First-principles data

We ran r²SCAN + SOC on double perovskite Sr2MgMoO6 (P2_1/c) and found that its spin-orbit-induced spin splitting in the valence band is 0.00 meV, its valence-band spin-splitting constant is 0.00 eV Å, its spin splitting of the conduction band is 0.00 meV and its conduction-band spin-splitting coefficient α is 0.00 eV Å.